With r2SCAN, we obtain for hexagonal YMgPd2As2 in P63/mmc, #194 a theoretical energy gap of 0.0 eV.
With r2SCAN, we obtain for rhombohedral Na3Ti4O8 in R-3m, #166 (remark: the magnetic order is undecided) a net magnetization of 0.0 μB/atom.